Q: What does DFT (r2SCAN) give for thallium yttrium fluoride (TlYF6) (Amm2)?
A: The density is 7.08 g/cm3.

Q: What does r²SCAN+rVV10 give for sodium zirconium oxide (C2/m)?
A: The density is 4.18 g/cm3, the formation energy ΔE_cp relative to the most competing phases is -173 meV atom⁻¹ and the energy of cohesion is 5.65 eV per atom.
Measurements on Na2ZrO3 (C2/c) find a density of 4 g/cm³.

Q: What does DFT (r2SCAN) give for AgHg2AsCl2 (I-42d)?
A: The density is 6.20 g/cm3, the formation energy ΔE_cp relative to the most competing phases is 47 meV atom⁻¹ and the energy of cohesion is 1.99 eV per atom.

Task: estimate the DFT (r2SCAN) result for molybdenum manganese phosphide (MoMnP) (Pnma).
Answer: density 7.92 g/cm3, formation energy ΔE_cp relative to the most competing phases 9 meV atom⁻¹, energy of cohesion 4.59 eV per atom and DOS at the Fermi level 0.45 per eV per atom

Q: What does DFT-PBEsol give for lithium gold antimonide (LiAuSb) (F-43m)?
A: The density is 8.69 g/cm3 and the DOS at the Fermi level is 0.38 per eV per atom.

Q: What does DFT-PBE give for iron cobalt boride (Fe2CoB) (Pnma)?
A: The density is 7.79 g/cm3, the formation energy ΔE_cp relative to the most competing phases is 51 meV atom⁻¹, the energy of cohesion is 5.47 eV per atom and the DOS at the Fermi level is 0.93 per eV per atom.

Task: estimate the DFT-PBE result for niobium tungsten nickel boride (NbWNi2B2) (P21/m).
Answer: density 10.71 g/cm3, formation energy ΔE_cp relative to the most competing phases 9 meV atom⁻¹, energy of cohesion 6.72 eV per atom and DOS at the Fermi level 0.53 per eV per atom

Task: estimate the DFT (r2SCAN) result for barium nitride (Ba3N4) (C2).
Answer: density 4.41 g/cm3, energy of cohesion 4.21 eV per atom and DOS at the Fermi level 0.65 per eV per atom

Task: estimate the DFT-PBEsol result for yttrium zirconium antimonide (YZrSb) (I4/mmm).
Answer: density 6.86 g/cm3 and DOS at the Fermi level 0.92 per eV per atom

Q: What does r²SCAN+rVV10 give for CsCoCl3 (P63/mmc)?
A: The density is 3.79 g/cm3, the formation energy ΔE_cp relative to the most competing phases is -32 meV atom⁻¹ and the energy of cohesion is 3.60 eV per atom.

Q: What does DFT-PBE give for CuGaSSe (Ama2)?
A: The density is 4.792 g/cm3, the average nearest-neighbour interatomic distance is 2.357 Å, the cell parameter a is 7.818 Å, the cell parameter along the b axis is 7.817 Å and the lattice parameter c is 11.08 Å.

Q: What does DFT-PBEsol give for TaSiC2 (P3m1)?
A: The density is 7.952 g/cm3, the average nearest-neighbour interatomic distance is 1.954 Å, the cell parameter a is 3.194 Å, the lattice parameter c is 5.509 Å and the mean distance between the tantalum site and the 4 closest atoms is 2.073 Å.

Q: What does DFT (r2SCAN) give for sodium tungsten rhenium oxide (Na2W2Re2O13) (I4/mmm)?
A: The density is 7.05 g/cm3, the formation energy ΔE_cp relative to the most competing phases is 77 meV atom⁻¹, the energy of cohesion is 5.72 eV per atom and the DOS at the Fermi level is 0.17 per eV per atom.

Task: estimate the DFT (r2SCAN) result for LiOH (P1).
Answer: density 1.71 g/cm3, formation energy ΔE_cp relative to the most competing phases 34 meV atom⁻¹ and energy of cohesion 3.86 eV per atom
In experiments on LiOH (P4/nmm), the density is 1.5 g/cm³ (298 K) and the cohesive energy is 1111.1 kJ/mol (298.15 K, atomisation enthalpy at 298 K).

Q: What does DFT (r2SCAN) give for SrIn2 intermetallic (P63/mmc)?
A: The density is 5.90 g/cm3, the formation energy ΔE_cp relative to the most competing phases is -104 meV atom⁻¹, the energy of cohesion is 2.82 eV per atom and the DOS at the Fermi level is 0.10 per eV per atom.

Q: What does DFT (r2SCAN) give for Cs2MgHgF6 (Fm-3m)?
A: The density is 6.04 g/cm3, the formation energy ΔE_cp relative to the most competing phases is 1 meV atom⁻¹ and the energy of cohesion is 3.74 eV per atom.

Task: estimate the r²SCAN+rVV10 result for palladium gallium sulfide (PdGa2S4) (Imma).
Answer: density 4.74 g/cm3, formation energy ΔE_cp relative to the most competing phases 142 meV atom⁻¹ and energy of cohesion 3.83 eV per atom

Task: estimate the DFT (r2SCAN) result for LiV4O4F (I4/mmm).
Answer: density 5.02 g/cm3 and energy of cohesion 5.60 eV per atom

Task: estimate the DFT (r2SCAN) result for La(CN2)F (Cmcm).
Answer: density 4.95 g/cm3, formation energy ΔE_cp relative to the most competing phases -18 meV atom⁻¹ and energy of cohesion 6.30 eV per atom

Task: estimate the DFT (r2SCAN) result for sodium tantalum tungsten oxide (NaTaWO6) (R3).
Answer: density 7.05 g/cm3, formation energy ΔE_cp relative to the most competing phases 20 meV atom⁻¹ and energy of cohesion 6.41 eV per atom

Q: What does r²SCAN+U give for magnesium iron fluoride (MgFe2F7) (P1)?
A: The density is 3.82 g/cm3 and the formation energy ΔE_cp relative to the most competing phases is 27 meV atom⁻¹.

Task: estimate the r²SCAN+rVV10 result for Rb2SrMgP2 (Ibam).
Answer: density 3.05 g/cm3, formation energy ΔE_cp relative to the most competing phases 48 meV atom⁻¹ and energy of cohesion 2.89 eV per atom

Task: estimate the DFT (r2SCAN) result for LaMgCu2 intermetallic (P63/mmc).
Answer: density 5.78 g/cm3, formation energy ΔE_cp relative to the most competing phases 29 meV atom⁻¹, energy of cohesion 3.51 eV per atom and DOS at the Fermi level 0.74 per eV per atom

Q: What does r²SCAN+U give for cesium manganese fluoride (Cs4Mn3F12) (I4/mmm)?
A: The density is 4.46 g/cm3.

Task: estimate the DFT (r2SCAN) result for Fe(OH)3 (R3c).
Answer: density 3.24 g/cm3, formation energy ΔE_cp relative to the most competing phases 41 meV atom⁻¹ and energy of cohesion 4.12 eV per atom
Measurements on Fe(OH)3 (monoclinic, P21/c) find a density of 3120 kg/m³. Measurements on Fe(OH)3 (phase not stated) find a cohesive energy of 3.9085 eV per atom (298.15 K, atomisation enthalpy at 298 K).

Q: What does vdW-DF3-opt2 give for ThCTe (C2/m)?
A: The density is 7.88 g/cm3, the formation energy ΔE_cp relative to the most competing phases is 212 meV atom⁻¹ and the DOS at the Fermi level is 0.46 per eV per atom.

Task: estimate the r²SCAN+U result for sodium lithium iron fluoride (NaLi2FeF6) (R3).
Answer: density 3.16 g/cm3

Q: What does r²SCAN+rVV10 give for sodium gallium selenide (NaGaSe2) (Fdd2)?
A: The density is 4.17 g/cm3 and the energy of cohesion is 3.39 eV per atom.

Task: estimate the DFT-PBE result for Pd3Pb (Pm-3m).
Answer: density 12.58 g/cm3, formation energy ΔE_cp relative to the most competing phases -71 meV atom⁻¹, energy of cohesion 3.80 eV per atom and DOS at the Fermi level 0.20 per eV per atom
In the lab, it shows a density of 13.32 g/cm³ (synthetic).

Q: What does DFT (r2SCAN) give for Ba3ZnMn2O6 (C2)?
A: The density is 5.56 g/cm3, the formation energy ΔE_cp relative to the most competing phases is 57 meV atom⁻¹ and the energy of cohesion is 4.95 eV per atom.

Q: What does DFT-PBE give for Zr2Co4AlSn (P4/mmm)?
A: The density is 7.92 g/cm3, the formation energy ΔE_cp relative to the most competing phases is 12 meV atom⁻¹, the energy of cohesion is 5.33 eV per atom and the DOS at the Fermi level is 0.35 per eV per atom.

Task: estimate the r²SCAN+rVV10 result for silver mercury bromide (AgHgBr3) (Cm).
Answer: density 6.34 g/cm3, formation energy ΔE_cp relative to the most competing phases 40 meV atom⁻¹ and energy of cohesion 2.13 eV per atom